{"formula": "Ca4Ti4O11", "sg": "P1", "xc": "r²SCAN+U", "formation energy [eV per atom]": -3.30}
{"formula": "MnF2(100) covered by Ti3AlN(110)", "xc": "r²SCAN+rVV10", "remark": "this method failed a lab check: work of separation", "interface separation energy [J/m^2]": 2.19}
{"formula": "Cs2CeUSe6", "sg": "Fm-3m", "xc": "r²SCAN+rVV10", "theoretical electronic band gap [eV]": 0.38}
{"formula": "YNi3Si2(11-3) surface", "sg": "C2/m", "xc": "RPBE", "RPBE E_ads(N2, molecular) [eV]": -0.26}
{"formula": "La4BiAs2P", "sg": "P2/m", "xc": "r²SCAN+rVV10", "second-order elastic constant C11 [GPa]": 118, "second-order elastic constant C12 [GPa]": 35.8, "second-order elastic constant C13 [GPa]": 48.2, "second-order elastic constant C22 [GPa]": 118, "second-order elastic constant C23 [GPa]": 48.2, "second-order elastic constant C33 [GPa]": 106}
{"formula": "VWS3Se", "sg": "P3m1", "xc": "HSE06+D3(BJ)", "theoretical electronic band gap [eV]": 0.00}
{"formula": "BaCd2P2", "sg": "P-3m1", "xc": "r²SCAN+rVV10", "formation energy [eV per atom]": -0.76}
{"formula": "Mg4Pd9Al24", "sg": "P-1", "xc": "r2SCAN meta-GGA", "Pd 4d orbital occupancy per atom": 9.3, "barycentre of the filled part of the Pd 4d band referenced to the Fermi energy [eV]": -4.56, "Al 3p orbital occupancy per atom": 2.3, "barycentre of the filled part of the Al 3p band referenced to the Fermi energy [eV]": -3.70}
{"formula": "Sc3Ni4B4C3", "sg": "I4/mmm", "xc": "r2SCAN meta-GGA", "mean net atomic charge of Sc from Bader analysis [e]": 1.78, "mean net atomic charge of Ni from Bader analysis [e]": -0.13, "mean net atomic charge of B from Bader analysis [e]": 0.55, "mean net atomic charge of C from Bader analysis [e]": -2.34}
{"formula": "SrLaAsSe", "sg": "R3m", "case": "Se 3d5/2 core-level photoemission", "xc": "HSE06 hybrid DFT", "binding energy relative to the valence band maximum [eV]": 52.57}
{"formula": "HfV4W", "sg": "F-43m", "case": "constrained to the TiV4W lattice", "xc": "r2SCAN meta-GGA", "mean density of states in a window of roughly ±0.2 eV centred on EF [states/eV per atom]": 1.425}
{"formula": "GaAlTeO6", "sg": "P42nm", "case": "at a temperature of 300 K", "xc": "r2SCAN meta-GGA", "phononic part of the thermal conductivity [W m-1 K-1]": 24, "isotopically pure lattice thermal conductivity [W m-1 K-1]": 24, "lattice thermal conductivity at a crystallite size of 100 nm [W m-1 K-1]": 12, "phononic thermal diffusivity [mm²/s]": 8.3, "CV/V [MJ/(m³ K)]": 2.85, "anharmonic phonon line width in % of frequency (heat-capacity-weighted average)": 0.85}
{"formula": "Ca4Pd3Zn", "sg": "I4/mcm", "xc": "r2SCAN meta-GGA", "mean net atomic charge of Ca from Bader analysis [e]": 1.28, "mean net atomic charge of Pd from Bader analysis [e]": -1.71, "mean net atomic charge of Zn from Bader analysis [e]": 0.00}
{"formula": "Ac2H2TeS", "sg": "P-3m1", "xc": "r2SCAN meta-GGA", "band center ε_5s − E_VBM of occupied Te states [eV]": -9.42, "Te 5p orbital occupancy per atom": 4.4, "band center ε_5p − E_VBM of occupied Te states [eV]": -1.01, "S 3p orbital occupancy per atom": 4.6, "band center ε_3p − E_VBM of occupied S states [eV]": -2.00}
{"formula": "zinc chloroborate boracite", "xc": "r²SCAN shifted to the HSE06 gap", "energy at which direct absorption first reaches 1 per micrometre [eV]": 7.11, "theoretical onset–gap separation (E_onset − E_gap) [eV]": 0.37, "energy at which direct absorption first reaches 10 per micrometre [eV]": 7.71, "linear absorption coefficient (direct transitions, 589 nm) [per μm]": 0.00, "η_max of an ideal 0.5 μm thick solar cell (direct transitions only) [%]": 0.0}
{"formula": "Ca3B2S6", "sg": "C2/c", "case": "mobile electrons", "xc": "HSE06+SOC", "peak relaxation-time-normalized power factor at 300 K [×10¹⁰ W/(m K² s)]": 11, "peak relaxation-time-normalized power factor at 600 K [×10¹⁰ W/(m K² s)]": 21, "peak relaxation-time-normalized power factor at 900 K [×10¹⁰ W/(m K² s)]": 27}